Simulation summary

compound & space group & system & method & remark & result \\
\hline
Ga3O3(AsO4) & R3m & - & r2SCAN shifted to the HSE06 gap & - & refractive index at long wavelengths 1.80; electronic permittivity 3.23; refractive index at 589 nm 1.82; birefringence at long wavelengths 0.019; birefringence at 589 nm 0.021; Abbe number 46 \\
SrC2N2Se2 & No. 15 & on the lattice of CaC2N2Se2 & r2SCAN meta-GGA & - & mean distance to the nearest neighbour 1.548 Å; mean distance from the Sr site to its 4 nearest neighbours 2.615 Å \\
BrCl & No. 63 & H_i (q = 0) defect, 32-atom cell, Br-rich & PET-OMat-S+D3(BJ) (machine-learned potential) & - & formation energy -0.03 eV \\
AuUCsS3 & No. 63 & - & PET-OMat-S (machine-learned potential) & - & shear modulus (Hill average) 17.27 GPa; Young's modulus (Hill average) 43.08 GPa; Poisson's ratio (Hill average) 0.247; longitudinal speed of sound in a polycrystal 2.806 km/s; transverse speed of sound in a polycrystal 1.627 km/s; elastic Debye temperature 176.7 K \\
Ga2AlB2N5 & Cm & - & DFT (PBEsol) & - & bulk modulus 233 GPa \\
BiPtCa & No. 62 & - & r2SCAN meta-GGA & - & quadrupole coupling size (Bi) 224 MHz; highest NQR line (Bi) 37.3 MHz \\
SrH4P2O6 & No. 2 & free holes & HSE06 + spin-orbit coupling & The holes are so heavy that they may hop rather than move in bands, which the calculation assumes & Seebeck coefficient at 900 K (doping 1e+18 per cm³) 857 μV/K; Seebeck coefficient at 900 K (doping 1e+19 per cm³) 659 μV/K; Seebeck coefficient at 900 K (doping 1e+20 per cm³) 460 μV/K; Seebeck coefficient at 900 K (doping 1e+21 per cm³) 262 μV/K \\
Cu with Ca in solid solution & - & - & r2SCAN meta-GGA & - & slope of the stacking-fault energy -4.32 mJ/m² per at.%; stacking-fault energy of the pure metal 51.1 mJ/m²; volume added per dissolved atom 14.2 Å³ \\